Computed values

1. Cr2Pd2AgAu3 (Fmmm): r2SCAN+rVV10 electronic density of states near the Fermi level (within about 0.2 eV) 0.459 states/eV per atom, spin polarization P close to the Fermi level 70.25 %, highest spin moment of any atom 3.880 μ_B
2. VCrIr3Mn3 (P-6m2), under uniaxial strain of +2% in the [11-20] direction, other dimensions fixed: DFT (PBEsol) (remark: doubtful: the cells may be in different spin or electronic states, so their differences needn't come from the stated change) electronic density of states near the Fermi level (within about 0.2 eV) 1.187 states/eV per atom, E_strained − E_unstrained 3.113 meV atom⁻¹, uniaxial stress (tension positive) 6.416 GPa
3. Ni2AuGa (P4/mmm): r2SCAN+rVV10 electronic density of states near the Fermi level (within about 0.2 eV) 0.466 states/eV per atom, average Fermi velocity 2.200 10⁵ m/s
4. Zr2CuAsP (P3m1): v2-sregTM electronic density of states near the Fermi level (within about 0.2 eV) 0.462 states/eV per atom
5. cubic Laves phase TiCr2, -1.5% biaxial strain parallel to (001): DFT (r2SCAN) electronic density of states near the Fermi level (within about 0.2 eV) 0.482 states/eV per atom, E_strained − E_unstrained 5.695 meV atom⁻¹, mean in-plane stress (negative in compression) -4.659 GPa
6. Pd2PtSn (P4/mmm): rVV10 electronic density of states near the Fermi level (within about 0.2 eV) 0.257 states/eV per atom, average Fermi velocity 2.799 10⁵ m/s, G_H 57.04 GPa, Young's modulus (Voigt–Reuss–Hill average) 152.6 GPa, stiffness matrix element C11 212.4 GPa, stiffness matrix element C12 136.8 GPa
7. Pt4B(0001) (R-3m), 10.5 Å thick layer: vdW-DF3-opt2 electronic density of states near the Fermi level (within about 0.2 eV) 0.729 states/eV per atom
8. RuNiPt5Al (Pmm2): DFT (r2SCAN) electronic density of states near the Fermi level (within about 0.2 eV) 1.240 states/eV per atom
9. W5Ag, (010)-oriented slab, thickness ≈ 14 Å, indexed as {100} in the underlying cubic cell: DFT (r2SCAN) electronic density of states near the Fermi level (within about 0.2 eV) 0.931 states/eV per atom
10. α′-Ag3In (Pm-3m), -1.2% axial strain in the [110] direction: hybrid DFT (HSE06) electronic density of states near the Fermi level (within about 0.2 eV) 0.242 states/eV per atom, average Fermi velocity 14.60 10⁵ m/s
11. Fe7Ge (I4/mmm): SCAN electronic density of states near the Fermi level (within about 0.2 eV) 0.558 states/eV per atom, spin polarization P close to the Fermi level -37.52 %, highest spin moment of any atom 2.810 μ_B
12. ScNi4Pb (Cmmm), lattice fixed to that of ScNi4Ga: BEEF-vdW electronic density of states near the Fermi level (within about 0.2 eV) 0.773 states/eV per atom